DFT results

a dielectric-dependent hybrid + spin-orbit coupling run on β-AlGaO₃/β-AlIn₀.₂₅Ga₀.₇₅O₃, coherently strained to (010)-oriented β-Al₀.₅Ga₁.₅O₃ finished: ΔEc (second layer relative to the first layer) = -0.490 eV, theoretical band gap Eg of the first layer = 6.261 eV, theoretical band gap Eg of the second layer = 5.827 eV
a dielectric-dependent hybrid + spin-orbit coupling run on β-AlIn₀.₅Ga₀.₅O₃/β-Al₁.₂₅Ga₀.₇₅O₃, coherently strained to (2̄01)-oriented β-Al₀.₂₅Ga₁.₇₅O₃ finished: ΔEc (second layer relative to the first layer) = 0.772 eV, theoretical band gap Eg of the first layer = 5.113 eV, theoretical band gap Eg of the second layer = 6.442 eV
a dielectric-dependent hybrid + spin-orbit coupling run on lead zirconate/BaZr₀.₅Ge₀.₅O₃, coherently strained to (001)-oriented BaZr₀.₅Ge₀.₅O₃ (remark: this method failed a lab check: barrier for electrons) finished: ΔEc (second layer relative to the first layer) = 1.493 eV
a dielectric-dependent hybrid + spin-orbit coupling run on strontium titanate/K₀.₅Ag₀.₅Ta₀.₂₅Nb₀.₇₅O₃, coherently strained to (001)-oriented SrTiO₃ (remark: this method failed a lab check: barrier for electrons) finished: ΔEc (second layer relative to the first layer) = -0.533 eV
HSE06 + spin-orbit coupling run on In0.5Al0.5As0.875P0.125/In0.9375Ga0.0625P on InP(001) finished: ΔEc (second layer relative to the first layer) = -0.269 eV, ΔEv (first layer relative to the second layer) = 0.128 eV, theoretical band gap Eg of the first layer = 1.506 eV, theoretical band gap Eg of the second layer = 1.365 eV
HSE06 + spin-orbit coupling run on In₀.₈₇₅Al₀.₁₂₅P/In₀.₈₇₅Ga₀.₁₂₅As, coherently strained to (001)-oriented InP finished: ΔEc (second layer relative to the first layer) = -0.628 eV, ΔEv (first layer relative to the second layer) = -0.575 eV, theoretical band gap Eg of the first layer = 1.573 eV, theoretical band gap Eg of the second layer = 0.369 eV
HSE06 + spin-orbit coupling run on Si₀.₅Ge₀.₅/germanium, coherently strained to (001)-oriented Ge finished: ΔEc (second layer relative to the first layer) = 0.338 eV, ΔEv (first layer relative to the second layer) = -0.290 eV, theoretical band gap Eg of the first layer = 0.668 eV, theoretical band gap Eg of the second layer = 0.716 eV
HSE06 + spin-orbit coupling run on Zn₀.₆₂₅Mg₀.₃₇₅S₀.₁₈₇₅Te₀.₈₁₂₅/cadmium selenide, coherently strained to (001)-oriented GaSb finished: ΔEc (second layer relative to the first layer) = -1.117 eV, ΔEv (first layer relative to the second layer) = 0.406 eV, theoretical band gap Eg of the first layer = 2.099 eV, theoretical band gap Eg of the second layer = 1.388 eV
HSE06 + spin-orbit coupling run on In₀.₂₅Al₀.₇₅As₀.₁₈₇₅P₀.₈₁₂₅/AlAs₀.₃₁₂₅P₀.₆₈₇₅, coherently strained to (110)-oriented GaAs finished: ΔEc (second layer relative to the first layer) = -0.129 eV, ΔEv (first layer relative to the second layer) = 0.001 eV, theoretical band gap Eg of the first layer = 2.114 eV, theoretical band gap Eg of the second layer = 1.986 eV
HSE06 + spin-orbit coupling run on In0.3125Ga0.6875As0.75Sb0.25/Al0.5Ga0.5As0.25Sb0.75 on InP(001) finished: ΔEc (second layer relative to the first layer) = 0.832 eV, ΔEv (first layer relative to the second layer) = -0.142 eV, theoretical band gap Eg of the first layer = 0.495 eV, theoretical band gap Eg of the second layer = 1.19 eV
a dielectric-dependent hybrid + spin-orbit coupling run on β-Al₀.₂₅In₀.₅Ga₁.₂₅O₃/β-In₀.₅Ga₁.₅O₃, coherently strained to (001)-oriented β-Al₀.₂₅In₀.₅Ga₁.₂₅O₃ finished: ΔEc (second layer relative to the first layer) = -0.140 eV, theoretical band gap Eg of the first layer = 4.53 eV, theoretical band gap Eg of the second layer = 4.46 eV
a dielectric-dependent hybrid + spin-orbit coupling run on BiGaO3/Ba0.5Ca0.5GeO3 on Ba0.5Ca0.5GeO3(001) (remark: this method failed a lab check: barrier for electrons) finished: ΔEc (second layer relative to the first layer) = -2.180 eV